HSE06 hybrid DFT gives K₂ZrTe₃ [P2₁/c, #14] a theoretical Eg of 0.72 eV.
r2SCAN meta-GGA gives Cs₂CuAsO₄ [P2₁/m, #11] an EFG tensor eigenvalue Vzz for Cu of -9.61 ×10²¹ V/m², an EFG asymmetry parameter η at the Cu site of 0.41, an absolute value of the nuclear quadrupole coupling constant of copper of 51.1 MHz, a highest zero-field quadrupole resonance frequency of the Cu nuclei of 26.3 MHz, an EFG tensor eigenvalue Vzz for As of -6.53 ×10²¹ V/m² and an EFG asymmetry parameter η at the As site of 0.84.
r2SCAN+rVV10 predicts that Ca2PdIn [R3m] has a lightness in the CIE L*a*b* color space of 73, a CIELAB a* (+ red, − green) of 5, a CIELAB b* of 8 and a chroma (C*ab) of 10.
r2SCAN meta-GGA gives Cu₃₃Ag₇ [P1, #1] a net magnetic moment μ of 0.00 μB per atom.
r2SCAN meta-GGA predicts that MnRhGe(210) [Pnma, #62] has a WF of 4.48 eV.
r2SCAN+rVV10 predicts that La4GaAsSe2 [P2/m] has an EFG tensor eigenvalue Vzz for Ga of 6.67 ×10²¹ V/m², an EFG asymmetry parameter η at the Ga site of 0.04, an absolute value of the nuclear quadrupole coupling constant of gallium of 27.6 MHz, a highest zero-field quadrupole resonance frequency of the Ga nuclei of 13.8 MHz, an EFG tensor eigenvalue Vzz for As of 1.79 ×10²¹ V/m² and an EFG asymmetry parameter η at the As site of 0.02.
r2SCAN meta-GGA predicts that CaAgMgF6 [P42nm] has a closest Mg–F contact distance of 1.95 Å, a closest Ag–F contact distance of 2.11 Å and a closest Ca–F contact distance of 2.18 Å.
HSE06 hybrid DFT predicts that Cs₂LiNd(BO₃)₂ [Pbcm, #57] (remark: 4f levels left out) has a theoretical Eg of 6.34 eV.
MS0 gives a neutral oxygen monovacancy (next to 1 Fe and 3 Ti) in FeTi₂O₅ (iron dititanate) [P-1, #2] (cell size N_atoms = 32) a theoretical largest energy gap near the Fermi level of 0.583 eV and a theoretical energy of the lowest unoccupied state relative to the highest occupied state of 0.583 eV.
r2SCAN+rVV10 predicts that DySBr [Pmmn, #59] (T = 300 K) has a single-grain lattice thermal conductivity κl (a axis, 100 nm grain) of 3.6 W m⁻¹ K⁻¹, a b-axis lattice thermal conductivity of a single 100 nm grain of 3.6 W m⁻¹ K⁻¹ and a phonon thermal conductivity in the c direction inside one 100 nm grain of 0.42 W m⁻¹ K⁻¹.
r2SCAN with HSE06 band edges predicts that an oxygen monovacancy in Ba₅SrO₆ [C2/m, #12] (8j, frac. coords. 0.24 0.34 0.74) (remark: further charges may be stable) has a (2+/+) double donor level above the valence band of 2.49 eV and a (2+/+) double donor level below the conduction band of 0.99 eV.
r2SCAN meta-GGA gives Ti₃Ir₄In [P4/mmm, #123] an EFG tensor eigenvalue Vzz for In of 2.86 ×10²¹ V/m², an EFG asymmetry parameter η at the In site of 0.00, an absolute value of the nuclear quadrupole coupling constant of indium of 53.5 MHz and a highest zero-field quadrupole resonance frequency of the In nuclei of 8.91 MHz.
r2SCAN meta-GGA gives CrO(SeO₄) [P-1, #2] (T = 600 K) a phonon frequency below which 50% of the heat is carried of 83 cm^-1 and a phonon frequency below which 90% of the heat is carried of 410 cm^-1.
r2SCAN meta-GGA predicts that Pd₆AuIn [C2/m, #12] has a bulk modulus of 169 GPa.
r2SCAN meta-GGA predicts that a Ti₃Rh₅/Ge(001) Schottky junction has a γ_int of 0.69 J/m^2.
r2SCAN meta-GGA predicts that Ba2Sr2In3 [R-3m] has a shear modulus of elasticity of 12.5 GPa, a tensile modulus of 31.1 GPa, a Poisson coefficient of 0.24, a crystal density of 4.62 g/cc, a bulk modulus of 19.8 GPa and a universal anisotropic index of 0.09.